| Crystal | Space group | Theory | Energy above the ground-state hull [meV per atom] | Cohesive energy Ec [eV atom⁻¹] | DOS(EF) [per eV per atom] | Sommerfeld parameter γ from the bare DOS at EF [mJ/(mol K²)] | Crystallographic density Dx [g/cc] | Formation energy with SOC [eV atom⁻¹] |
|---|---|---|---|---|---|---|---|---|
| Zr6AuSn | Pm-3 | DFT (r2SCAN) | 0.0 | 5.51 | 0.43 | 8.00 | 8.32 | -0.420 |